First-principles data

DFT (r2SCAN) gives calcium lanthanum iron silicide (CaLaFe4Si4) (P4/mmm) a unit cell volume of 157.5 Å³, a number of formula units Z of 1 and a volume per atom of 15.75 Å³. GFN1-xTB (tight binding) gives Ge (P43212) a cell volume of 268.6 Å³ and a number of atoms in the cell of 12. r²SCAN+D3 gives blythite (Mn5Si3O12) (remark: D3 may have made this false) a unit cell volume of 1630 Å³ and a number of formula units Z of 8. r²SCAN+D3(BJ) gives Ga2AsSb (P3m1) a unit cell volume of 203.1 Å³ and a number of formula units Z of 2. DFT (r2SCAN) predicts that potassium cadmium antimonide (KCdSb) (P4/nmm) has a unit-cell volume of 193.0 Å³, a number of atoms in the cell of 6 and a volume per atom of 32.17 Å³. TM gives GaAl3P2Sb2 (Cm) a unit-cell volume of 387.0 Å³ and a number of formula units Z of 2. PET-OMat-S (machine-learned potential) gives the Au-Cu-In compound Au3Cu2In (P-6m2) a unit cell volume (Z = 1) of 102.2 Å³. HISS predicts that actinium lutetium telluride (AcLuTe3) (Cmcm) has a unit cell volume of 688.1 Å³ and a number of formula units Z of 4. DFT (PBE) predicts that α2-Ti3Ga has a unit cell volume (8 atoms) of 130.9 Å³. DFT (r2SCAN) predicts that neptunium carbide (Np2C3) (I-43d) has a volume of the unit cell (40 atoms) of 558.4 Å³. LAK predicts that barium strontium oxide (Ba3SrO3) (R3m) has a volume of the unit cell (hexagonal axes, Z = 3) of 656.7 Å³. PET-OMAD-S (machine-learned potential) predicts that scandium fluoride (ScF3) (Pnma) has a cell volume of 170.3 Å³, a number of formula units Z of 4 and a volume per atom of 10.64 Å³. hybrid DFT (HSE06) gives Ba4SiGeTe8 (Pm) a cell volume V of 538.0 Å³ and a number of formula units Z of 1. SOGGA gives lithium gold germanide (LiAuGe2) (P-6m2) a volume of the unit cell of 123.2 Å³ and a number of atoms in the cell of 4. vdW-DF predicts that Cd4HgSeTe4 (I-4m2) has a unit-cell volume of 724.8 Å³, a number of formula units Z of 2 and a volume per atom of 36.24 Å³. r²SCAN+rVV10 predicts that MgZnNiPtS4 (P4/nmm) has a unit cell volume of 258.2 Å³ and a number of formula units Z of 2.